Within r2SCAN meta-GGA, ordered Ba0.5Ca0.5Pd4B in P6/mmm, No. 191 is found to have a shear modulus of 47.5 GPa, a modulus of elasticity of 126 GPa, a Poisson's ratio of 0.33, a density of 8.73 g cm⁻³, a bulk modulus under hydrostatic loading of 123 GPa and a universal anisotropic index of 0.19.
In2MnZnF6 in Fm-3m, No. 225 was studied in r2SCAN+U, where its mean atoms-in-molecules (AIM) basin volume for Zn equals 8.5 Å^3, its mean atoms-in-molecules (AIM) basin volume for Mn equals 9.7 Å^3, its mean atoms-in-molecules (AIM) basin volume for In equals 23.8 Å^3 and its mean atoms-in-molecules (AIM) basin volume for F equals 13.3 Å^3.
CaTi(BO3)2 in R-3 was studied in r2SCAN shifted to the HSE06 gap, where its ordinary refractive index at 589 nm equals 1.97 and its index of refraction along c at a wavelength of 589 nm equals 1.86.
The (010) surface of AlInAu3 in P2_1/m, No. 11 (film thickness 6.4 Å) was studied in r2SCAN meta-GGA, where its DOS within ~0.2 eV of EF equals 0.383 states/eV per atom.
Within r2SCAN meta-GGA, Ni9Fe2Cr in P4/mmm, No. 123 is found to have a nearest-neighbour bond length d(Fe–Ni) of 2.46 Å, a closest Ni–Ni contact distance of 2.48 Å and a nearest-neighbour bond length d(Cr–Ni) of 2.49 Å.
Within r2SCAN with HSE06 band edges, Zr3Si2 on Ge(111) is found to have an n-type barrier height of 0.790 eV and a p-type barrier height of -0.138 eV.
PaCoPb2S5 in Cmc2_1, No. 36 was studied in r2SCAN meta-GGA, where its magnetic moment per atom equals 0.00 μB per atom.
Within r2SCAN meta-GGA, Ni3Ca2Si2 in Pmma, No. 51 is found to have a real part ε1 of the complex permittivity for 633 nm light of -4.5 and a dielectric loss factor ε″ at 633 nm wavelength of 14.
Within r2SCAN+rVV10, rhombohedral BaTiO3(11-20) covered by Sb2Se3(100) is found to have a separation work of 0.550 J m-2, a minimum interfacial distance of 3.01 Å and a dipole-induced potential shift at the interface of 0.00704 eV.
Within DFT-LDA, CuRu2Hf in P4/mmm, No. 123 is found to have a DOS within ~0.2 eV of EF of 1.107 states/eV per atom and a Fermi-surface average of vF of 3.417 10⁵ m/s.
The (001) surface of ScInGa2 in P4/mmm (ending in ScIn over 2 Ga) was studied in r2SCAN meta-GGA, where its vacuum work function equals 3.87 eV.
MgCs2Te2 in Cmc2_1, No. 36 was studied in r2SCAN+rVV10, where its max. k_t² equals 2.2 %, its highest longitudinal piezoelectric charge constant equals 12.6 pC/N, its largest e33 over all crystal orientations equals 0.24 C/m², its largest thin-film transverse piezoelectric coefficient e31,f equals 0.29 C/m², its maximum longitudinal piezoelectric voltage coefficient equals 162.2 mV m/N and its largest ratio of the squared effective piezoelectric coefficient e31,f to the absolute permittivity equals 1.2 GPa.
Al2Ga2Ag7 in Imm2, No. 44 was studied in r2SCAN meta-GGA, where its ratio of absorption cross-section to particle volume for a small sphere suspended in water at wavelengths of 400 to 700 nm equals 16 μm²/μm³ and its ratio of absorption cross-section to particle volume for a small sphere suspended in water at wavelengths of 700 to 1350 nm equals 3.7 μm²/μm³.
Pd3Fe in I4/mmm, No. 139 was studied in HSE06 hybrid DFT, where its magnetic moment per atom equals 1.06 μB per atom. In the lab, Pd3Fe (Cu3Au type, Pm-3m) shows a saturation moment per atom of 1.1 μB (atomically ordered, low temperature).
Within r2SCAN meta-GGA, Pd3MnLa2Sb4 in P-4m2, No. 115 is found to have a relative change in magnetic moment per unit volumetric strain, (dM/M)/(dV/V) of 0.40 and a bulk modulus under hydrostatic loading of 91.4 GPa.
Within r2SCAN+rVV10, TlSr2PuBr8 in P2/m is found to have an electron DOS effective mass of 11 m0, an effective DOS Nc (T = 300 K) of 9.7e+20 per cm³, an energy difference from the first conduction band to the next with the same spin of 0.00 eV, a separation between Ec↑ and Ec↓ of 1.67 eV, a hole density-of-states effective mass of 14 m0 and a Nv at 300 K of 1.3e+21 per cm³.